First-principles data

When Oᵢ in GeO₆SrTe (P312, #149) is calculated with r²SCAN with HSE06 band edges, the zero-phonon line (ZPL) for electron capture at q = +1 is 3.34 eV, the lattice reorganization energy λ (e⁻ capture, initial q = +1) is 1.47 eV, the average phonon energy ⟨ħω⟩ for electron trapping at a defect of charge +1 is 84 meV, the lower limit of the Huang-Rhys parameter for electron capture at q = +1 is 17.5, the classical barrier height E_b for radiationless electron capture at defect charge +1 is 0.60 eV and the PL band maximum ħω_max for radiative capture of a CBM electron in charge state +1 is 1.88 eV. We ran r²SCAN+rVV10 with HSE06 band edges on Cr_Mg in Mg₂SeTe (Cm, #8) (Wyckoff position 2a (0.23, 0, 0.74)) and found that its ZPL energy for hole capture by the -1 charge state is 2.09 eV, its Franck–Condon relaxation energy on hole trapping by the -1 charge state is 0.28 eV, its ⟨ħω⟩ (h⁺ capture, initial q = -1) is 28 meV, its lower bound to the Huang-Rhys S factor for hole capture at a centre in charge state -1 is 10.0, its classical hole capture barrier (q = -1) is 2.93 eV and its emission maximum assuming radiative hole capture by a center of charge -1 is 1.81 eV. We ran r²SCAN with HSE06 band edges on Yb_Pb in O₁₅Pb₅TiZr₄ (Cm, #8) (Wyckoff position 2a (-0.0, 0, 0.41)) and found that its ZPL energy for hole capture by the 0 charge state is 2.46 eV. When Va_Sc in Ag₂InO₄Sc (P-3m1, #164) is calculated with r²SCAN with HSE06 band edges (remark: further charges may be stable), the zero-phonon line (ZPL) for electron capture at q = -2 is 0.85 eV, the lattice reorganization energy λ (e⁻ capture, initial q = -2) is 0.62 eV, the average phonon energy ⟨ħω⟩ for electron trapping at a defect of charge -2 is 51 meV, the lower limit of the Huang-Rhys parameter for electron capture at q = -2 is 12.2 and the classical barrier height E_b for radiationless electron capture at defect charge -2 is 0.02 eV. We ran r²SCAN with HSE06 band edges on Va_O in In₂MoO₆ (P4₂/mnm, #136) (Wyckoff 4f, x = 0.28, y = 0.28, z = 0) (remark: further charges may be stable) and found that its ZPL energy for hole capture by the +1 charge state is 2.00 eV, its Franck–Condon relaxation energy on hole trapping by the +1 charge state is 0.66 eV, its ⟨ħω⟩ (h⁺ capture, initial q = +1) is 79 meV, its lower bound to the Huang-Rhys S factor for hole capture at a centre in charge state +1 is 8.3, its classical hole capture barrier (q = +1) is 0.69 eV and its emission maximum assuming radiative hole capture by a center of charge +1 is 1.35 eV. We ran r²SCAN with HSE06 band edges on N on Ga's site in InGa3N4 (P3m1) (site 1b at 1/3 2/3 0.74) (remark: further charges may be stable) and found that its ZPL energy for hole capture by the 0 charge state is 0.94 eV, its Franck–Condon relaxation energy on hole trapping by the 0 charge state is 0.74 eV, its ⟨ħω⟩ (h⁺ capture, initial q = 0) is 64 meV, its lower bound to the Huang-Rhys S factor for hole capture at a centre in charge state 0 is 11.6 and its classical hole capture barrier (q = 0) is 0.01 eV. We ran r²SCAN with HSE06 band edges on Va_Al in Al₇GaN₈ (Cm, #8) (4b site (0.33, 0.25, 0.17)) (remark: further charges may be stable) and found that its zero-phonon line (ZPL) for electron capture at q = -2 is 2.02 eV, its lattice reorganization energy λ (e⁻ capture, initial q = -2) is 0.70 eV, its average phonon energy ⟨ħω⟩ for electron trapping at a defect of charge -2 is 80 meV, its lower limit of the Huang-Rhys parameter for electron capture at q = -2 is 8.8, its classical barrier height E_b for radiationless electron capture at defect charge -2 is 0.62 eV and its PL band maximum ħω_max for radiative capture of a CBM electron in charge state -2 is 1.32 eV. When As_Al in Al₂As₃Ga (Cc, #9) (Wyckoff position 4a (0.5, 0.08, 0.5)) is calculated with r²SCAN with HSE06 band edges, the ZPL energy for hole capture by the 0 charge state is 1.05 eV, the Franck–Condon relaxation energy on hole trapping by the 0 charge state is 0.13 eV, the ⟨ħω⟩ (h⁺ capture, initial q = 0) is 28 meV, the lower bound to the Huang-Rhys S factor for hole capture at a centre in charge state 0 is 4.7, the classical hole capture barrier (q = 0) is 1.57 eV and the emission maximum assuming radiative hole capture by a center of charge 0 is 0.91 eV. When Va_Nb in Cl₂NbSe₂ (P-1, #2) is calculated with r²SCAN+rVV10 with HSE06 band edges (remark: further charges may be stable), the ZPL energy for hole capture by the -2 charge state is 1.59 eV, the Franck–Condon relaxation energy on hole trapping by the -2 charge state is 0.47 eV, the ⟨ħω⟩ (h⁺ capture, initial q = -2) is 12 meV, the lower bound to the Huang-Rhys S factor for hole capture at a centre in charge state -2 is 38.2, the classical hole capture barrier (q = -2) is 0.68 eV and the emission maximum assuming radiative hole capture by a center of charge -2 is 1.13 eV. We ran r²SCAN with HSE06 band edges on N_O in fresnoite (Ba₂O₈Si₂Ti) (2b site (0.5, 0, 0.37)) and found that its zero-phonon line (ZPL) for electron capture at q = 0 is 3.70 eV, its lattice reorganization energy λ (e⁻ capture, initial q = 0) is 1.07 eV, its average phonon energy ⟨ħω⟩ for electron trapping at a defect of charge 0 is 85 meV, its lower limit of the Huang-Rhys parameter for electron capture at q = 0 is 12.6, its classical barrier height E_b for radiationless electron capture at defect charge 0 is 1.62 eV and its PL band maximum ħω_max for radiative capture of a CBM electron in charge state 0 is 2.63 eV. We ran r²SCAN+rVV10 with HSE06 band edges on Hᵢ in KRbS (Pnma, #62) and found that its ZPL energy for hole capture by the 0 charge state is 1.99 eV, its Franck–Condon relaxation energy on hole trapping by the 0 charge state is 1.60 eV, its ⟨ħω⟩ (h⁺ capture, initial q = 0) is 136 meV and its classical hole capture barrier (q = 0) is 0.02 eV.